Calculated properties

According to r2SCAN+U, ULi$_{2}$Cl$_{5}$ [Pmmn] has a total spin moment per formula unit of 0.00 μB.